First-principles data

| Formula | Space group | Case | Functional | Remark | Result |
|---|---|---|---|---|---|
| ZnTi(BO3)2 | P21/c | N on O's site, site 4e at 0.48 0.54 0.76 | DD-RSH-CAM | - | (+/0) charge transition level above the VBM 2.12 eV; donor ionization energy (+/0) 3.83 eV; acceptor ionization energy (0/-) 3.17 eV; (0/-) charge transition level below the CBM 2.79 eV |
| HfTe3 | P21/m | (10-3) surface | optB86b-vdW | perhaps lowered by a distortion | specific surface energy 0.34 J/m^2 |
| Ca₃GaAs₃ (calcium gallium arsenide) | Pnma, #62 | temperature: 300 K | r2SCAN | - | phonon frequency at which cumulative κ_lat reaches 50% of the total 53 1/cm; phonon frequency at which cumulative κ_lat reaches 90% of the total 125 1/cm |
| Sr2CaSn6 | C2/m | - | r2SCAN | - | elastic constant C44 17.5 GPa; elastic constant C55 9.8 GPa; elastic constant C66 13.3 GPa; elastic constant C15 -3.4 GPa; elastic constant C25 3.9 GPa; elastic constant C35 8.1 GPa |
| Y₅Zn₂Te₂ (yttrium zinc telluride) | Cmce, #64 | - | r²SCAN+rVV10 | - | Te 5p electron count per atom (filled states) 4.5; tellurium 5p band centre (filled states only, Fermi level at zero) -4.28 eV |
| Ca-Ag-Ga compound CaAg₂Ga₂ | I4/mmm, #139 | - | r2SCAN | - | Bader volume averaged over Ca sites 15.0 Å^3; Bader volume averaged over Ag sites 22.8 Å^3; Bader volume averaged over Ga sites 20.8 Å^3 |
| CaMnIrGe₂ (calcium manganese iridium germanide) | I-4m2, #119 | - | SevenNet-l3i5 (machine-learned potential) | - | formation energy -0.51 eV atom⁻¹ |
| barium cuprate | P6₃/mmc, #194 | - | r²SCAN+U | - | critical temperature for antiferromagnetic order 16 K; TMF 23 K; paramagnetic Curie temperature θp 18 K; magnon energy bandwidth 28 meV; max. magnon speed 3.4 km s⁻¹; smallest spin wave velocity 1.4 km s⁻¹ |
| C2SF6 | P21/m | - | derived from diffusion Monte Carlo on cohesion (with LDA's fixed nodes) and from the RPA on formation and cohesion (on r²SCAN's orbitals) | - | RPA underestimation of the cohesive energy 0.33 eV atom⁻¹ |
| Na₃H₅Se₄O₁₆ | P-1, #2 | CB electrons | r²SCAN with spin–orbit coupling | - | Seebeck coefficient α for a doping density of 1e+18/cm³ at 300 K -435 μV K⁻¹; Seebeck coefficient α for a doping density of 1e+19/cm³ at 300 K -242 μV K⁻¹; Seebeck coefficient α for a doping density of 1e+20/cm³ at 300 K -85 μV K⁻¹; Seebeck coefficient α for a doping density of 1e+21/cm³ at 300 K -19 μV K⁻¹ |
| SiC(100) (F-43m) on AuI(001) | - | - | r²SCAN+rVV10 | - | work per unit area to separate the interface into two free surfaces 1.39 J/m^2; shortest interfacial contact distance 2.25 Å; interfacial dipole -0.20 eV |
| Zr₂TiO₆ (zirconium titanium oxide) | P4₂/mnm, #136 | - | r2SCAN | - | Bader volume averaged over Zr sites 10.1 Å^3; Bader volume averaged over Ti sites 6.9 Å^3; Bader volume averaged over O sites 13.5 Å^3 |
| Hg₄BeSe₅ (mercury beryllium selenide) | I-4, #82 | Li_Be, at the allowed chemical potentials that minimize its formation energy | r²SCAN+rVV10 with HSE06 band edges | - | E_f(q = +1, EF = E_VBM) 0.90 eV; E_f(q = 0, EF = E_VBM) 0.82 eV; E_f(q = -1, EF = E_VBM) 0.83 eV |
| MgHfSb | P4/nmm | - | PET-MAD-S 1.6 (machine-learned potential) | - | cell volume per atom 22.7 A^3/atom |
| TaMgLaCaO₆ | Pc, #7 | - | r2SCAN | - | formation energy relative to the convex hull 0.0 meV/atom; cohesive energy per atom 6.67 eV atom⁻¹; calculated density 6.47 g cm⁻³; formation energy per atom including spin-orbit coupling -3.401 eV atom⁻¹ |
| ThNi5Si3 | Pnma | (010) surface, no spin | r2SCAN | - | vacuum work function 4.20 eV |
| Mn₄SnO₈ (manganese tin oxide) | C2/m, #12 | - | r²SCAN+U | - | Mn 3d electron count per atom (filled states) 4.9; band center ε_3d − E_VBM of occupied Mn states -3.18 eV; Sn 5s electron count per atom (filled states) 0.6; band center ε_5s − E_VBM of occupied Sn states -7.04 eV; Sn 5p electron count per atom (filled states) 0.9; band center ε_5p − E_VBM of occupied Sn states -4.81 eV |
| ThOTe(001) on GaAs(100) | - | - | r²SCAN+rVV10 | - | work per unit area to separate the interface into two free surfaces 0.503 J/m^2; shortest interfacial contact distance 2.94 Å; interfacial dipole -0.202 eV |
| Sc3O2Se2 | C2/m | - | r2SCAN | - | Im ε_inter at ħω = 0.5 eV 17; Im ε_inter at ħω = 0.75 eV 5.6; Im ε_inter at ħω = 1 eV 4.8; Im ε_inter at ħω = 1.25 eV 3.4; Im ε_inter at ħω = 1.5 eV 3.1; Im ε_inter at ħω = 2 eV 1.5 |
| Ca(OH)₂/SnS₂ vdW heterojunction | - | - | r²SCAN+rVV10 with HSE06 band edges | this method failed a lab check: barrier for holes | barrier height for holes going from the bottom layer to the top layer -1.21 eV |
| Ni-Pd-Al compound Ni₅PdAl₂ | I4/mmm, #139 | - | HSE06 | doubtful | formation energy -0.50 eV atom⁻¹ |
| AuSb₂F₁₂ | P-1, #2 | (0 0 1) slab, F termination above F and SbF, from the bulk band edges | r²SCAN+rVV10 | - | surface electron affinity χ 8.01 eV |
| SrMoCoP₂ (strontium molybdenum cobalt phosphide) | I-4m2, #119 | - | r2SCAN | - | Bader volume averaged over Sr sites 18.8 Å^3; Bader volume averaged over Mo sites 15.5 Å^3; Bader volume averaged over Co sites 12.8 Å^3; Bader volume averaged over P sites 22.7 Å^3 |
| Cs₂ZnSnS₄ (cesium zinc tin sulfide) | C2/c, #15 | temperature: 300 | Boltzmann equation in the hybrid HSE06 | - | mean phonon thermal conductivity at 300 K from Boltzmann transport with the HSE06 hybrid functional 0.50 W/m·K; smallest eigenvalue of κ_lat (HSE06, phonon BTE, T = 300 K) 0.32 W/m·K; max-to-min anisotropy ratio of the phonon thermal conductivity at 300 K from HSE06 BTE calculations 1.86; mean ratio of phonon linewidth to phonon frequency at 300 K from the Boltzmann equation with HSE06 force constants 4.82 %; wave-like tunneling fraction of κL at 300 K from the Boltzmann transport equation with HSE06 26.90 % |
| La₂Cs₂OSe₃ | P3m1, #156 | - | PBEsol | doubtful: the cell is unstable against strain in DFT | single-crystal elastic constant C11 42.66 GPa; single-crystal elastic constant C12 55.80 GPa; single-crystal elastic constant C13 21.77 GPa; single-crystal elastic constant C33 67.92 GPa; single-crystal elastic constant C44 16.09 GPa |
| CaAl2Si2 | P-3m1 | electrons | r²SCAN with spin–orbit coupling | The undoped crystal's own electrons and holes change the coefficient by 10 μV/K or more up to 10²⁰ per cm³ at 300 K, up to 10²⁰ at 600 K and up to 10²¹ at 900 K, and the second set's often at heavier doping and lower temperature too. Those values hang on the overlap, and on giving electrons and holes the same relaxation time. r2SCAN can close a real gap. HSE06 gives these bands no gap | maximum power factor per unit relaxation time (PF/τ) at 300 K 7.9 ×10¹⁰ W/(m K² s); maximum power factor per unit relaxation time (PF/τ) at 600 K 28 ×10¹⁰ W/(m K² s); maximum power factor per unit relaxation time (PF/τ) at 900 K 51 ×10¹⁰ W/(m K² s) |
| Sc-Cu-In compound Sc₅CuIn₄ | P4/mmm, #123 | - | r2SCAN | - | worst-axis ρ0λ 31.7 ×10⁻¹⁶ Ω m²; current spin polarization -3 % |
| ordered Sn₀.₂₅Ge₀.₇₅O₂ | Immm, #71 | - | r2SCAN | - | principal EFG component Vzz at the Sn site 5.95 ×10²¹ V/m²; (Vxx − Vyy)/Vzz at the Sn site 0.75 |
| NaNd₂OsO₆ (sodium neodymium osmium oxide) | P2₁/c, #14 | - | r2SCAN | - | effective mass of electrons 4.30 mₑ |
| Cs2KMoF6 | Fm-3m | - | r²SCAN+U | - | K0 38 GPa |
| BaSr2AlO4F | I4/mcm | - | r2SCAN | - | conduction-band Fröhlich electron–phonon coupling constant 3.98; electron-polaron binding energy Eb 223 meV; electron polaron effective mass 3.0 mₑ; Fröhlich polaron coupling constant for holes 5.59; average energy of the polar longitudinal-optic modes 53 meV |
| AlAgSiTe₄ | I-4, #82 | - | HSE06 with spin–orbit coupling | - | undoped thermopower S at 900 K with relaxation time inversely proportional to the DOS -532 μV K⁻¹ |